{"formula": "ScFeIr", "sg": "Imma", "xc": "r2SCAN", "interband ε2 at 0.5 eV": 49, "interband ε2 at 0.75 eV": 50, "interband ε2 at 1 eV": 40, "interband ε2 at 1.25 eV": 28, "interband ε2 at 1.5 eV": 29, "interband ε2 at 2 eV": 25}
{"formula": "Cr3Rh4", "sg": "I4/mmm", "xc": "r2SCAN", "atomic volume [A^3/atom]": 12.8}
{"formula": "MnInO3", "sg": "P63cm", "xc": "r²SCAN+U", "∂Eg/∂p [meV/GPa]": 7.7, "calculated derivative of the band gap with respect to ln V [eV]": -1.42, "calculated direct-gap volume deformation potential aV [eV]": -1.42, "logarithmic volume derivative of the magnetic moment": 0.33, "bulk modulus under hydrostatic loading [GPa]": 184}
{"formula": "BaSrCu4Si2", "sg": "P-6m2", "xc": "r2SCAN", "Ba-site Vzz [×10²¹ V/m²]": -17.6, "ηQ(Ba)": 0.00, "unsigned quadrupole coupling constant (QCC) of Ba [MHz]": 100, "max. NQR freq. (Ba) [MHz]": 50.1, "Sr-site Vzz [×10²¹ V/m²]": -6.79, "ηQ(Sr)": 0.00}
{"formula": "NiRhZn6", "sg": "Fmmm", "xc": "r2SCAN", "atomic volume [A^3/atom]": 13.2}
{"formula": "NaCu4(AsO4)3", "sg": "C2/c", "xc": "r²SCAN+U", "shortest As–O distance [Å]": 1.68, "shortest Cu–O distance [Å]": 1.91, "shortest Na–O distance [Å]": 2.47}
{"formula": "CrAu14Sn", "sg": "Amm2", "xc": "r2SCAN", "atomic volume [A^3/atom]": 17.7}
{"formula": "SrCo4Al8", "sg": "I4/mmm", "xc": "r2SCAN", "average Bader volume of Sr [Å³]": 16.1, "average Bader volume of Co [Å³]": 19.8, "average Bader volume of Al [Å³]": 11.9}
{"formula": "(010) Al2GaP2As surface", "sg": "Imm2", "case": "5.9 Å thick", "xc": "HSE06@PBE", "calculated VBM–CBM gap [eV]": 1.08}
{"formula": "Sc3CoAl", "sg": "C2/m", "xc": "r2SCAN", "remark": "metallic, and in good metals electrons carry most of the heat", "ratio of bulk to shear moduli (K/G)": 2.10, "longitudinal acoustic velocity [km/s]": 5.59, "shear sound velocity [km/s]": 3.01, "vm [km/s]": 3.36, "ΘD [K]": 374, "κL,min [W/(m K)]": 0.90}
{"formula": "AgIn", "sg": "P-6m2", "xc": "r2SCAN", "Drude plasma energy ħΩ_p [eV]": 7.64, "rms band velocity at the Fermi level [×10⁵ m/s]": 12.9, "resistivity–mean free path product (ρλ) [×10⁻¹⁶ Ω m²]": 11.5, "smallest principal plasma frequency [eV]": 7.40, "Drude plasma energy (maximum over directions) [eV]": 7.76, "ρ × λ (best axis) [×10⁻¹⁶ Ω m²]": 11.3}
{"formula": "CrNbO4", "sg": "Pbcn", "xc": "r²SCAN+U", "C44 [GPa]": 101, "C55 [GPa]": 192, "C66 [GPa]": 105}
{"formula": "Sc4AuC2Bi", "sg": "P-6m2", "xc": "r2SCAN", "interband ε2 at 3 eV": 13, "interband ε2 at 5 eV": 6.3}
{"formula": "Tb3GaO6", "sg": "Cmc21", "case": "temp. 600 K", "xc": "r2SCAN", "lattice thermal conductivity [W/(m K)]": 3.0, "monoisotopic lattice thermal conductivity [W/(m K)]": 3.0, "κph with boundary scattering for 100 nm grains [W/(m K)]": 2.3, "lattice thermal diffusivity αL [mm²/s]": 1.0, "CV per unit volume [MJ/(m³ K)]": 2.89, "specific-heat-weighted anharmonic phonon linewidth in percent of frequency": 4.1}
{"formula": "a-SiBNH (atomic ratio Si:B:N:H = 16:36:27:21, 2.786 g/cc)", "xc": "r²SCAN+rVV10", "remark": "a learned potential made the glass; the glass is under strong stress", "high-frequency relative permittivity (ε∞)": 7.75, "static dielectric constant ε0": 13.2}
{"formula": "Sc3Mg4Au4", "sg": "Immm", "xc": "r2SCAN", "N(EF) [per eV per atom]": 0.51}
{"formula": "BaSrLaRuO6", "sg": "R3", "case": "uniaxial strain ∥ [11-20]: +3%", "xc": "r2SCAN", "remark": "not the ground state", "largest local magnetic moment (spin contribution) [μB]": 1.822, "strain energy [meV/atom]": 5.020, "uniaxial normal stress (compression negative) [GPa]": 3.766}
{"formula": "LaAgIn2", "sg": "Cmcm", "xc": "r2SCAN", "ρ × λ (worst axis) [×10⁻¹⁶ Ω m²]": 29.7}
{"formula": "LaInGeS4", "sg": "P21", "xc": "r²SCAN+rVV10", "me* [m_e]": 0.94}
{"formula": "Ba2MgSn3", "sg": "Cm", "xc": "r2SCAN", "C46 [GPa]": -3.3}
{"formula": "BaAgGaF6", "sg": "P312", "xc": "r2SCAN", "remark": "has imaginary modes", "high-frequency dielectric constant": 2.23, "refractive index": 1.49, "birefringence": 0.031, "sub-bandgap reflectance": 0.039, "high-frequency polarizability α∞ [Å³ per formula unit]": 10.6, "largest ωLO among the polar modes [cm^-1]": 522}
{"formula": "Co3O4", "sg": "Fd-3m", "xc": "vdW-DF-cx", "remark": "in its own antiferromagnetic order", "net spin moment [μB per atom]": 0.00}
{"formula": "Nb3O7F", "sg": "Cm", "xc": "r2SCAN", "energy separation between the two highest valence bands [eV]": 0.08}
{"formula": "ZnPdF6", "sg": "R-3", "case": "O on F's site, in the growth that favours it most", "xc": "r²SCAN with HSE06 band edges", "remark": "further charges may be stable", "defect formation enthalpy with the Fermi energy at midgap [eV]": 2.27}
{"formula": "SrCaPbBr6", "sg": "P42nm", "xc": "r²SCAN+rVV10", "average Bader volume of Sr [Å³]": 19.6, "average Bader volume of Ca [Å³]": 13.9, "average Bader volume of Pb [Å³]": 25.5, "average Bader volume of Br [Å³]": 43.8}
{"formula": "YSc2Mg6", "sg": "P6/mmm", "xc": "r2SCAN", "bulk modulus K [GPa]": 44}
{"formula": "BiNbO4", "sg": "I41/a", "xc": "mBEEF", "hole conductivity effective mass (directional harmonic mean) [m_e]": 1.270}
{"formula": "a-Sn0.8In0.14Si0.06Ox", "xc": "r²SCAN+rVV10", "remark": "a learned potential made the glass", "density d [g/cm³]": 6.30}
{"formula": "CaTi2O5", "sg": "Cmcm", "xc": "r2SCAN", "ΔEf [eV/atom]": -3.33}
{"formula": "CuBe3AlO5", "sg": "R3m", "xc": "HSE06", "calculated minimum direct band gap [eV]": 3.78}
{"formula": "Ge4SeS3", "sg": "P-1", "case": "temp. 600 K", "xc": "r²SCAN+rVV10", "median speed of the phonons responsible for heat conduction along the hardest heat-flow direction [km/s]": 1.3, "median phonon lifetime (heat-carrying modes, minimum-κ direction) [ps]": 15}
{"formula": "Ca2LaTaO6", "sg": "Pc", "xc": "r2SCAN", "remark": "signs depend on the cell's orientation", "e11 [C/m2]": 0.21, "e12 [C/m2]": -0.58, "e13 [C/m2]": -0.15, "e15 [C/m2]": -0.09, "e24 [C/m2]": -0.15, "e26 [C/m2]": -0.07}